DFT results

[r2SCAN+rVV10] Be2(BO3)(OH)·H2O (space group P1), for T = 300 K: cubic anharmonicity of the forces at classical thermal amplitudes as a percentage of the harmonic term = 16, Γ_4ph as a percentage of Γ_total for heat-carrying phonons = 18, 100 × κC/(κP + κC) = 5
[DFT (PBEsol)] W3VC4 (space group Cmm2): lowest ω_opt(Γ) (< 0 if imaginary) = 170.2 cm^-1, electron-phonon mass enhancement parameter λ = 0.382, electron mean free path λ (300 K) = 7.580 nm
[DFT (r2SCAN)] Nb4W5 (space group I4/mmm): average QTAIM atomic volume of Nb = 15.3 Å^3, average QTAIM atomic volume of W = 17.8 Å^3
[rVV10] Hg2Te2Se3S (space group Cm), (001) in-plane biaxial strain of -1.5% (remark: without LO-TO splitting): highest-frequency Γ mode without LO–TO splitting = 270 cm^-1
[DFT (r2SCAN)] high-pressure orthorhombic iron tetraphosphide, for T = 300 K: cubic anharmonicity of the forces at classical thermal amplitudes as a percentage of the harmonic term = 12, Γ_4ph as a percentage of Γ_total for heat-carrying phonons = 4, 100 × κC/(κP + κC) = 0.00
[DFT (r2SCAN)] SmZn2 (space group Imma): imaginary part of the interband dielectric function at 3 eV = 9.4, imaginary part of the interband dielectric function at 5 eV = 7.8
[DFT (r2SCAN)] Zr11Rh4In9 (space group Cmmm): average Bader charge of Zr = 1.23 e, average Bader charge of Rh = -1.76 e, average Bader charge of In = -0.73 e
[DFT (r2SCAN)] Zn6Sb (space group P4/mmm): Zn 3d partial density of states at the Fermi level per eV per Zn atom = 0.008, Sb 5s partial density of states at the Fermi level per eV per Sb atom = 0.021, Sb 5p partial density of states at the Fermi level per eV per Sb atom = 0.48
[DFT (r2SCAN)] tetragonal tungsten bronze Ba3Nb5O15: E_f = -3.12 eV atom⁻¹
[DFT (PBEsol)] Cd3HgSb4AsP3 (space group Cm): E_f = 0.12 eV atom⁻¹
[SCAN+rVV10] MgHfSi2O7 (space group C2): median of the optical transition energies = 11.94 eV
[hybrid DFT (HSE06)] BaCu2Te2 (space group I4/mmm): calculated lowest direct bandgap = 0.76 eV, calculated fundamental gap including spin–orbit effects = 0.58 eV, calculated Eg^dir (with SOC) = 0.58 eV
[PBE0] Zn7Hf8SbF48 (space group P-1): calculated E_gap = 3.14 eV
[r2SCAN+rVV10] monolayer WSSe (Se side down) on ZrSiTe: ideal work of separation (unrelaxed) = 0.290 J m⁻², monolayer–substrate separation = 3.612 angstrom, work function Φ of the contact = 4.908 eV, VL shift on addition of the two-dimensional layer = 0.709 eV
[DFT (r2SCAN)] AgZnF6 (space group P-31c): average silver spin moment with its induced spin polarisation included = 1 Bohr magnetons
[r2SCAN+rVV10] antimony(V) fluoride (space group C2/c): Vzz(Sb) = 33.6 ×10²¹ V/m², asymmetry parameter of the electric field gradient at Sb = 0.01, magnitude of CQ(Sb) = 441 MHz, highest nuclear quadrupole resonance frequency of antimony = 132 MHz